DFT results

1. tetragonal LiEuBr4 (space group I41/a): r2SCAN+rVV10 calculated band gap Eg of the nonmetallic spin channel 4.80 eV
2. K2BP2O8 (space group I-42d): r2SCAN calculated band gap Eg of the nonmetallic spin channel 6.77 eV
3. trigonal FeGaRuO6 (space group P-31c): r2SCAN+U calculated band gap Eg of the nonmetallic spin channel 0.92 eV
4. rhombohedral Na4Mn3NbS8 (space group R-3m): r2SCAN calculated band gap Eg of the nonmetallic spin channel 1.51 eV
5. Ag4Co2F9 (space group C2/c): r2SCAN+U calculated band gap Eg of the nonmetallic spin channel 1.97 eV
6. Ba3PaTi2O9 (space group P-3m1): r2SCAN calculated band gap Eg of the nonmetallic spin channel 3.40 eV
7. Ba3PaRu2O9 (space group P-3m1): r2SCAN calculated band gap Eg of the nonmetallic spin channel 1.58 eV
8. cubic Mn2FeSi (space group F-43m): r2SCAN calculated band gap Eg of the nonmetallic spin channel 0.67 eV